Simulation summary

SrCuSbS<sub>3</sub> in P2<sub>1</sub>/m by HSE06 => calculated smallest direct gap 1.78 eV, calculated SOC-corrected band gap 1.66 eV, calculated lowest direct bandgap including spin-orbit interaction 1.69 eV